First-principles data

amorphous (HfO2)0.61(ZrO2)0.23(SrO)0.16; r2SCAN with HSE06's shift (remark: a learned potential made the glass); calculated E_g (Tauc) 5.368 eV; refractive index at 633 nm 2.058
amorphous Si15Sb9Te76; r2SCAN with HSE06's shift (remark: a learned potential made the glass; this method failed a lab check: Tauc gap, between like materials); calculated E_g (Tauc) 0.813 eV
amorphous Si0.65Ca0.35O0.66N0.66; r2SCAN with HSE06's shift (remark: a learned potential made the glass); calculated E_g (Tauc) 4.88 eV; refractive index at 633 nm 1.834
amorphous Ge47Se25S28; r2SCAN with HSE06's shift (remark: a learned potential made the glass; this method failed a lab check: Tauc gap, between like materials); calculated E_g (Tauc) 1.16 eV
amorphous (HfO2)0.94(MgO)0.06; r2SCAN with HSE06's shift (remark: a learned potential made the glass); calculated E_g (Tauc) 5.511 eV; refractive index at 633 nm 2.077
amorphous Si0.76Zr0.24O1.333N0.444; r2SCAN with HSE06's shift (remark: a learned potential made the glass); calculated E_g (Tauc) 4.25 eV; refractive index at 633 nm 1.789
amorphous As10Se90 (at.%); r2SCAN with HSE06's shift (remark: a learned potential made the glass; this method failed a lab check: Tauc gap, between like materials); calculated E_g (Tauc) 1.543 eV
amorphous (Nb2O5)0.476(Ta2O5)0.429(HfO2)0.095; r2SCAN with HSE06's shift (remark: a learned potential made the glass); calculated E_g (Tauc) 4.32 eV; refractive index at 633 nm 2.089
amorphous Ge22Sb18Se60; r2SCAN with HSE06's shift (remark: a learned potential made the glass; this method failed a lab check: Tauc gap, between like materials); calculated E_g (Tauc) 1.354 eV
amorphous (GeO2)0.87(SiO2)0.13; r2SCAN with HSE06's shift (remark: a learned potential made the glass); calculated E_g (Tauc) 5.153 eV; refractive index at 633 nm 1.606
amorphous Ge18Te82; r2SCAN with HSE06's shift (remark: a learned potential made the glass; this method failed a lab check: Tauc gap, between like materials); calculated E_g (Tauc) 0.605 eV
amorphous 94.7HfO2-5.3Ta2O5 (mol%); r2SCAN with HSE06's shift (remark: a learned potential made the glass); calculated E_g (Tauc) 5.07 eV; refractive index at 633 nm 2.108